First-principles data

Ni1 Sb1 Se4 (C2/m), pressure: 1 GPa; r²SCAN+rVV10; density of electronic states g(E) within roughly 0.2 eV on either side of the Fermi level 0.614 states/eV per atom